* Ti3CSb in Cmcm: DFT-r2SCAN volume of the unit cell 305.6 Å³, number of formula units Z 4
* Sr2Ge3Si in Fmmm: DFT-r2SCAN volume of the unit cell (48 atoms) 1215 Å³
* Ga2In4PAs5 in C2: DFT-PBEsol volume of the unit cell (24 atoms) 620.0 Å³, volume per atom 25.83 Å³
* GaFe2Ti3 in P4/mmm: DFT (LDA) volume of the unit cell (Z = 1) 77.94 Å³
* TiRb2F6 in Fm-3m: DFT-PBEsol volume of the unit cell (Z = 4) 628.6 Å³, volume per atom 17.46 Å³
* Rh2GaFeO6 in R3: r²SCAN+U volume of the unit cell (hexagonal axes, Z = 3) 308.4 Å³, volume per atom 10.28 Å³
* FeCo in Pm-3m: DFT-PBEsol volume of the unit cell 21.89 Å³, number of formula units Z 1, volume per atom 10.94 Å³
* fcc Pt: DFT-PBE volume of the unit cell (4 atoms) 62.81 Å³, volume per atom 15.70 Å³
* NbSeS in Pnma: r²SCAN+rVV10 volume of the unit cell (Z = 4) 253.6 Å³
* Ba3TiO5 in I4/mcm: DFT-PBE volume of the unit cell 660.4 Å³, number of atoms in the cell 36
* Al3Ti in Pmm2: EAM (force field) volume of the unit cell (4 atoms) 67.02 Å³
* Zn2SSe in P-4m2: optB88-vdW volume of the unit cell 175.8 Å³, number of atoms in the cell 8
* PtIrW2 in P4/mmm: DFT-HSE06 volume of the unit cell (Z = 1) 59.55 Å³, volume per atom 14.89 Å³
* Li6PaO6 in R-3m: DFT-r2SCAN volume of the unit cell (hexagonal axes) 456.7 Å³, number of formula units Z 3
* SnLi8O6 in R-3: rigid-ion Morse (force field) volume of the unit cell (hexagonal axes) 401.5 Å³, number of formula units Z 3
* AuIrTa in Imm2: DFT-HSE06 volume of the unit cell (6 atoms) 96.76 Å³, volume per atom 16.13 Å³
* PtBaSb in P-6m2: DFT-r2SCAN volume of the unit cell (3 atoms) 89.58 Å³
* In3Al2P2As3 in Imm2: optB88-vdW volume of the unit cell 513.7 Å³, number of atoms in the cell 20
* DyY3S6 in P21/m: r²SCAN+rVV10 volume of the unit cell (20 atoms) 459.0 Å³
* ZrSiC2 in P63mc: DFT-PBEsol volume of the unit cell (Z = 2) 105.6 Å³, volume per atom 13.20 Å³
* Ta2HfSi6 in C222: DFT-PBEsol volume of the unit cell (Z = 2) 265.5 Å³
* PtLi2Ge2 in I41/amd: DFT-r2SCAN volume of the unit cell (20 atoms) 317.4 Å³
* FeAs2 in I4/mcm: PET-OMat-S (machine-learned potential) volume of the unit cell 179.6 Å³, number of formula units Z 4, volume per atom 14.96 Å³
* Nb4Li3NaO12 in R3: SevenNet-l3i5 (machine-learned potential) volume of the unit cell (hexagonal axes) 727.7 Å³, number of formula units Z 3